Simulation summary

crystal, symmetry, functional, result
VTiO4, Cmmm, SevenNet-l3i5 (machine-learned potential), unit-cell volume 126.0 Å³; number of atoms in the cell 12
stishovite (silicon dioxide), P42/mnm, CHGNet 0.3.0 (machine-learned potential), unit-cell volume 48.22 Å³; number of formula units Z 2
MnCuSb2, P-3m1, r2SCAN meta-GGA, unit-cell volume 81.00 Å³; number of atoms in the cell 4
half-Heusler MgCuSb, F-43m, DFT-LDA, unit-cell volume 226.1 Å³; number of formula units Z 4